rhombohedral Ba2MgB6O12 [R-3], N substituting for O, 18f site at (0.05, 0.22, 0.41), most favorable growth conditions for the defect; r²SCAN with HSE06 band edges; defect formation energy at the valence band maximum (q = +1): 2.31 eV; defect formation energy at the valence band maximum (q = 0): 2.66 eV; defect formation energy at the valence band maximum (q = -1): 5.22 eV
rhombohedral Ni3Si4 [R-3m]; r²SCAN, from the Fermi surface; average plasma frequency: 6.65 eV
Fm-3m TiN(100) on P-3m1 Mg3Sb2(0001); r²SCAN+rVV10 (remark: this method failed a lab check: work of separation); work of separation W_sep: 0.871 J/m²
orthorhombic AcPtSn2 [Cmcm]; r²SCAN; formation enthalpy: -0.94 eV per atom
triclinic C12H12Cl3N2Sb [P-1]; r²SCAN+rVV10; incompressibility: 17 GPa
hexagonal La3RhGa3Sn2 [P-62m]; r²SCAN; modulus of rigidity: 33.1 GPa; Young's modulus E: 84.5 GPa; Poisson's ratio (μ): 0.28; density: 7.18 g/cm³; bulk modulus B: 61.7 GPa; universal anisotropy: 1.3
monoclinic ScHf3Si4 [Pm]; r²SCAN, with independent particles; thin-film extinction coefficient (k) at λ = 248 nm: 2.45; film n at 248 nm: 2.40
orthorhombic Y2CuZn3 [Pmm2]; r²SCAN; width of the photon-energy range with hyperbolic dispersion: 0.00 eV; average imaginary part of the interband relative permittivity (800–2500 nm): 34
ordered Hf0.5Zr0.5O2 [Pc], F substituting for O neighboring the H interstitial, chemically ordered alloy; PBE0; complex binding energy for F_O^• + H_i^• -> (F_O-H_i)^•• (positive means attraction): -0.09 eV; complex binding energy for F_O^• + H_i′ -> (F_O-H_i)^× (positive means attraction): 0.31 eV; complex binding energy for F_O′ + H_i′ -> (F_O-H_i)′′ (positive means attraction): 0.78 eV
rhombohedral PdCrO2 [R-3m]; r²SCAN+U; mean Bader atomic volume of palladium: 16.9 Å^3; mean Bader atomic volume of chromium: 7.4 Å^3; mean Bader atomic volume of oxygen: 10.3 Å^3
rhombohedral Ca2LaZn2Si2 [R-3m]; r²SCAN+rVV10; magnitude of e²qQ/h at the La site: 12.3 MHz; highest pure quadrupole resonance frequency of lanthanum: 2.63 MHz; EFG tensor eigenvalue Vzz for Zn: 5.75 ×10²¹ V/m²; (Vxx − Vyy)/Vzz at the Zn site: 0.00; magnitude of e²qQ/h at the Zn site: 17.0 MHz; highest pure quadrupole resonance frequency of zinc: 5.09 MHz
CaTl2Br4 [C2/m]; HSE06; calculated minimum direct band gap: 4.428 eV
tetragonal Y2MgRh4As3 [P-4m2]; r²SCAN; absorptive part of the interband relative permittivity at 0.5 eV: 54; absorptive part of the interband relative permittivity at 0.75 eV: 40; absorptive part of the interband relative permittivity at 1 eV: 33; absorptive part of the interband relative permittivity at 1.25 eV: 27; absorptive part of the interband relative permittivity at 1.5 eV: 18; absorptive part of the interband relative permittivity at 2 eV: 14
K2ZnSe2 [Ibam]; AMSET without the carriers' screening of phonons (r²SCAN's bands fitted to HSE06's, with spin-orbit coupling); fraction of hole scattering due to polar phonons in the pure crystal at 600 K: 98 %; AMSET p-type PF_best/PF_worst at 600 K and the optimal doping for the best axis: 2.4; maximum p-type power factor along the best axis at 600 K from AMSET: 2.4 μW/(cm K²); electrical conductivity σ computed with AMSET for 10¹⁹ cm⁻³ hole doping at 600 K: 1 S/cm; hole mobility at p = 10¹⁹ cm⁻³ and 600 K (AMSET): 1 cm²/Vs
Cd4O2SeS [I-4]; HSE06; hole effective mass (harmonic mean over directions): 0.361 m₀; energy of mixing ΔE_mix (reference states: Cd2OS and Cd2OSe, both in space group I-42d): 2.799 meV per atom
cubic V3MoO6 [Ia-3]; r²SCAN+U; formation enthalpy: -2.37 eV per atom
monoclinic ordered ZnTe0.5S0.5 [Cm]; r²SCAN (remark: signs depend on the cell's orientation); piezoelectric matrix element e31 (stress-charge form): 0.02 C m⁻²; piezoelectric matrix element e32 (stress-charge form): 0.07 C m⁻²; piezoelectric matrix element e33 (stress-charge form): 0.02 C m⁻²; piezoelectric matrix element e35 (stress-charge form): 0.02 C m⁻²
orthorhombic distrontium stannate (Sr2SnO4) [Cmce]; r²SCAN; E_above_hull: 0.0 meV per atom; E_coh per atom: 5.24 eV per atom; density: 5.71 g/cm³; DFT+SOC formation energy: -2.638 eV per atom
DyZnPO [R-3m]; r²SCAN (remark: 4f levels left out); E_above_hull: 0.0 meV per atom; density: 6.98 g/cm³
Na2FeF6 [I4/mmm]; r²SCAN+U; net magnetization: 0.42 T
orthorhombic BaTb2S4 [Pnma], S self-interstitial; r²SCAN+rVV10 with HSE06 band edges (remark: further charges may be stable); photoluminescence linewidth at 300 K for recombination of a valence-band hole with the defect in charge state -2: 0.52 eV
triclinic C5H8BrIN2OSe [P-1]; r²SCAN (remark: doubtful: it includes the strain energy of another functional's geometry); formation enthalpy: -0.30 eV per atom
tetragonal Ag15InSn4 [P4/mmm]; r²SCAN; formation enthalpy: 0.03 eV per atom
monoclinic Zr3O3N2 [Cm]; r²SCAN (remark: signs depend on the cell's orientation); piezoelectric strain coefficient d11: 0.1 pC/N; piezoelectric strain coefficient d12: 1.2 pC/N; piezoelectric strain coefficient d13: -0.3 pC/N; piezoelectric strain coefficient d15: -0.2 pC/N; piezoelectric strain coefficient d24: 0.8 pC/N; piezoelectric strain coefficient d26: 4.3 pC/N